Calculations on LaPdGaN in P4/nmm with r²SCAN yield a convex hull distance ΔE_hull of 25 meV atom⁻¹, an atomization energy per atom of 4.98 eV atom⁻¹, a D(EF) of 0.31 per eV per atom, a Sommerfeld parameter γ from the bare DOS at EF of 2.88 mJ/(mol K²) and a mass per unit volume of 7.77 g/cm^3. Calculations on La3Al4Sn2 in C2/m with r²SCAN yield a convex hull distance ΔE_hull of 0.0 meV atom⁻¹, an atomization energy per atom of 4.28 eV atom⁻¹, a D(EF) of 0.34 per eV per atom, a Sommerfeld parameter γ from the bare DOS at EF of 7.29 mJ/(mol K²), a mass per unit volume of 5.31 g/cm^3 and a formation enthalpy with spin-orbit coupling of -0.656 eV atom⁻¹.